r²SCAN+rVV10 run on ZrSnSe4 (zirconium tin selenide) in Imm2, free-standing 2D crystal, 1-layer finished: cleaving energy = 0.3 J m-2
HSE06+D3 run on ordered MoS1.5Te0.5 in P2/m, free-standing 2D crystal, thickness of 3 layers finished: cleaving energy = 0.4 J m-2